Calculated properties

Crystal & Symmetry & System & Theory & Result \\
\hline
AgInTeSe & I212121 & - & r²SCAN+D4 & crystal density 5.83 g/cm³; energy above the lowest-energy combination of other phases 12 meV/atom \\
K2In2B2P4O16(OH)2 & P-1 & (001) surface, ending in O over K, from the bulk band edges & DFT (r2SCAN) & surface IP 7.44 eV \\